Calculated properties

formula  space group  method  strongest infrared line [cm-1]  strongest infrared line's intensity [km/mol]  total infrared intensity [km/mol]  highest polar longitudinal frequency [cm-1]
layered Li2MnO3  C2/m  r²SCAN+U and HSE06  500  677  4816  746